DFT results

Q: What does DFT (r2SCAN) give for CaAl5P3 (space group P21/m)?
A: The enthalpy of formation is -0.6 eV per atom.

Q: What does r²SCAN+U give for YCu3Ti4O12 (space group Im-3)?
A: The enthalpy of formation is -2.7 eV per atom.

Q: What does r²SCAN+rVV10 give for Pb5Bi2Te8 (space group P-3m1, No. 164)?
A: The enthalpy of formation is -0.4 eV per atom.

Q: What does MS0 give for SnTiSe2Te2 (space group P2/m, No. 10) (remark: doubtful: it includes the strain energy of another functional's geometry)?
A: The enthalpy of formation is -0.5 eV per atom.

Task: estimate the MACE-MPA-0 (machine-learned potential) result for IrCo11 (space group P-6m2, No. 187).
Answer: enthalpy of formation 0.0 eV per atom

Task: estimate the MS2 result for KVSe2 (space group P63/mmc) (remark: doubtful: it includes the strain energy of another functional's geometry).
Answer: enthalpy of formation -0.9 eV per atom

Q: What does DFT (r2SCAN) give for AgCuHgF6 (space group P42nm)?
A: The enthalpy of formation is -1.6 eV per atom.

Task: estimate the revTPSS result for NaAuSrSe2 (space group P2/c) (remark: doubtful: it includes the strain energy of another functional's geometry).
Answer: enthalpy of formation -1.2 eV per atom